First-principles data

Ag2SiTe3 in No. 36 by r2SCAN+rVV10 => K/G 3.34, longitudinal acoustic velocity 3.39 km/s, transverse wave speed cT 1.57 km/s, mean acoustic wave velocity 1.77 km/s, Debye temperature θD 170 K, lower limit of lattice thermal conductivity 0.38 W/mK
Au9Ba3Sn2 in No. 71 by DFT (r2SCAN) => Vzz at the Sn nucleus -7.39 ×10²¹ V/m², quadrupole asymmetry parameter for tin 0.82
O7P2PdZn in No. 74 by DFT (r2SCAN) => bulk modulus K 105 GPa
Ir2PdY3 in No. 123 by r2SCAN+D3(BJ)-ATM => formation enthalpy -0.92 eV atom⁻¹
SiTeS4 in P2/m by HSE06+D3(BJ) => conduction-band effective mass 0.24 m0
rock-salt americium antimonide by r2SCAN+rVV10 => total magnetic moment per atom 0.00 μ_B/atom
CuNiSrZn in No. 160 by DFT (r2SCAN) => formation enthalpy -0.17 eV atom⁻¹
Ba2S3 in I41md, electrons by HSE06+SOC => 900 K Seebeck coefficient when doped to 1e+18 carriers per cubic centimeter -763 μV/K, 900 K Seebeck coefficient when doped to 1e+19 carriers per cubic centimeter -564 μV/K, 900 K Seebeck coefficient when doped to 1e+20 carriers per cubic centimeter -365 μV/K, 900 K Seebeck coefficient when doped to 1e+21 carriers per cubic centimeter -163 μV/K
AlO6Sc3 in No. 36 by DFT (r2SCAN) => max. thickness-shear k² 2.7 %, max. e31,f (clamped film) 0.56 C/m², highest piezoelectric harvester figure of merit 2.2 GPa
Cs2O8Pt3 in No. 12 by DFT (r2SCAN) => phonon band centre 336 cm⁻¹, Debye temperature θD from the average phonon frequency 644 K, width of the largest phonon bandgap 90 cm⁻¹, ZPVE 62.4 meV atom⁻¹, specific heat at constant volume at 298 K 0.256 J g⁻¹ K⁻¹
HfMg2MnO6 in No. 146 by r2SCAN+SOC => magnetocrystalline anisotropy energy per unit volume -0.015 MJ/m³, MCA energy -0.010 meV per magnetic atom, spin magnetisation 0.34 T
CoF2 in Fm-3m by r2SCAN+U and HSE06 => wavenumber of the highest-lying longitudinal polar phonon 458 cm⁻¹
P2Te5 in C2/m by rVV10 => lowest q = 0 optical phonon frequency ν_opt (minus sign if imaginary) 42.77 cm⁻¹
AuCu5 in No. 189 by DFT (r2SCAN) => dNN(Cu–Cu) 2.56 Å, shortest Cu–Au bond length 2.61 Å
ClKO2V in No. 11 by r2SCAN+U => magnetic moment at the V site 0.72 Bohr magnetons
CdCs2O4Pb in No. 10 by MACE-MPA-0 (machine-learned potential) => V/N 18.7 Å^3/atom
Co7Cu in Fm-3m by BEEF-vdW => total magnetic moment per atom 1.47 μ_B/atom
BGdRh3 in No. 221 by DFT (r2SCAN) => real dielectric function ε1(633 nm) 15, Im(ε) at 633 nm 30
CGaMoNb in No. 164 by DFT (r2SCAN) => Vzz at the Nb nucleus 4.63 ×10²¹ V/m², quadrupole asymmetry parameter for niobium 0.00, abs(CQ) for Nb 35.8 MHz, highest nuclear quadrupole resonance frequency of niobium 5.97 MHz, Vzz at the Mo nucleus -0.34 ×10²¹ V/m², quadrupole asymmetry parameter for molybdenum 0.00
Ba3Te4O11 in P-1 by DFT (r2SCAN) => elastic stiffness C45 2.4 GPa, elastic stiffness C46 -1.1 GPa, elastic stiffness C56 1.6 GPa
Al4Ge2La2Ni(101) slab in No. 139, top layer Al, then Ge by DFT (r2SCAN) => surface energy 1.13 J/m^2
AgLaOTe in No. 166 by DFT (r2SCAN) => total magnetic moment per atom 0.00 μ_B/atom
AsBiLu2 in No. 166, +2.4% biaxial strain parallel to (0001) by HISS => lowest q = 0 optical phonon frequency ν_opt (minus sign if imaginary) 80.13 cm⁻¹
Cd2F6Pb in No. 12 by DFT (r2SCAN) => valence-band separation Ev1 − Ev2 1.09 eV